DFT results

Compound	Symmetry	System	Theory	Remark	Result
SrMg2Bi2	P-3m1	-	DFT (r2SCAN)	-	magnetization M 0.0 μ_B/atom
WMoO6	Amm2	F on O's site, site 4d at 0 0.25 0.8, in the growth that favours it most	r2SCAN with HSE06 band edges	further charges may be stable	formation energy with the Fermi level at midgap -0.96 eV
Zr2Ta2MoC5	Cm	-	PBEsol+DMFT	-	maximum dynamically screened moment of a d shell in the paramagnetic state 0.095 μB; instantaneous d-shell moment (maximum over sites) 1.744 μB
La327	Cmcm	-	r2SCAN+U	-	real relative permittivity (n² − k²) at 633 nm 3.5; Im(ε) at 633 nm 1.6
La2N2S	C2/c	-	DFT (r2SCAN)	-	n(S 3p) per atom summed over filled states 4.7; occupied S 3p band center relative to the valence band maximum -3.51 eV
D019 Ti3In	-	Sn-on-In substitution (Sn_In), site fraction 1/6	optB88-vdW	doubtful: it includes the strain energy of another functional's geometry	substitution energy -0.7 eV
ordered Mg0.5Zn0.5Se	R3m	-	r2SCAN+rVV10	-	percentage change in lattice constant a for a volume change of 1% 0.34; linear strain along c (%) per 1% increase in volume 0.32
SrMgO2	I41/amd	-	AFQMC	-	cohesive energy 4.990 eV atom⁻¹